DFT results

Compound; Space group; Theory; Maximum local magnetic moment [Bohr magnetons]; Magnetisation μ0M [T]; Modulus of the electron spin polarization P(EF) [%]; Energy of the lowest non-ferromagnetic order relative to the ferromagnetic state [meV per magnetic atom]
Ni8Rh3; C2/m; r2SCAN; 0.97; 0.84; 62; 81